Calculations on hexagonal MgIn2P2 [P63/mmc] (at 300 K) with r2SCAN meta-GGA yield a median phonon mean free path for heat conduction of 18 nm, a κ-weighted median phonon speed of 2.3 km s⁻¹ and a median heat-carrier lifetime of 7.7 ps.
With r2SCAN meta-GGA, we obtain for Zn2GeAs4 [Pnma] (at 600 K) a median phonon mean free path for heat conduction of 44 nm, a κ-weighted median phonon speed of 2.2 km s⁻¹ and a median heat-carrier lifetime of 19 ps.